- Fe₃Ge₂ (space group P-6m2): r²SCAN unit cell volume 68.75 Å³, number of formula units Z 1
- Pd2In3Sn (space group P-4m2): r²SCAN unit-cell volume (6 atoms) 131.2 Å³